Computed values

Y-Mg-Ni compound YMg₂Ni in Cmcm
functional: r²SCAN
volume per atom: 20.7 Å^3/atom

tetragonal magnesium hydride, +4.5% shear deformation between [001] and [100]
functional: PBEsol
longitudinal sound velocity vl (polycrystalline): 8.067 km s⁻¹
polycrystalline shear wave velocity: 4.713 km s⁻¹
Debye temperature from elastic wave velocities: 721.8 K

Sr₂SBr₂ in P-3m1
functional: HSE06
calculated minimum direct energy gap: 4.99 eV

hcp Ag in P63/mmc, started as hcp
functional: PBEsol
ρ(300 K): 1.9 μΩ cm
measured: Ag (fcc, Fm-3m): resistivity 1.6 μΩ cm (293 K)

Ir-Ag-Pb compound IrAgPb in Pnma
functional: r²SCAN
volume per atom: 19.7 Å^3/atom

CaGeP₂S₆ in P2₁
functional: r²SCAN
net magnetic moment μ: 0.00 Bohr magnetons per atom

mercury iodide (Hg₄I) in P6/mmm
functional: r2SCAN+rVV10
volume per atom: 32.1 Å^3/atom

rhombohedral graphite (carbon), atomically thin sheet, 3 layers thick
functional: PBEsol
remark: doubtful: it includes the strain energy of another functional's geometry
cleaving energy: 0.01 J/m²

Sb2AsS2 in C2/m, (110) surface, 7.3 Å film
functional: revPBE+D3(BJ)
remark: doubtful: it includes the strain energy of another functional's geometry
surface formation energy: 0.90 J/m²

zinc-blende aluminium phosphide, +0.5% equibiaxial strain in (001)
functional: PBEsol
lowest zone-centre optic mode frequency (negative when imaginary): 431.4 cm^-1
average lattice thermal conductivity at 300 K: 85.50 W/m·K
κL perpendicular to c at 300 K: 86.74 W/m·K
lattice thermal conductivity κL along c at 300 K: 83.02 W/m·K
isotropic average of the lattice thermal conductivity tensor at 300 K in the absence of isotopic disorder: 85.50 W/m·K
measured: unstrained AlP (cubic, F-43m): thermal conductivity 92 W/(m K); unstrained AlP (zincblende, F-43m): thermal conductivity 90 W/(m K) (298 K)

chalcopyrite GaAlAs2 in I-42d
functional: PBEsol
B0: 71 GPa

SrLa4Ti4O15 in P321
functional: PBEsol
net magnetic moment μ: 0.00 Bohr magnetons per atom

η-TiNi3 in P63/mmc
functional: PBE
heat of formation: -0.49 eV per atom
measured: formation enthalpy -138.8 kJ/mol (298 K)

ThMnPN in P4/nmm
functional: r²SCAN
volume per atom: 18.0 Å^3/atom

hafnium molybdenum nitride (HfMoN₂) in P-6m2
functional: WC
density of states within about 0.2 eV of the Fermi energy: 0.632 states/eV per atom
mean magnitude of the group velocity on the Fermi surface: 2.881 10⁵ m/s

Co-Cu-Be compound CoCu₂Be₂ in I4/mmm
functional: r2SCAN+rVV10
heat of formation: -0.16 eV per atom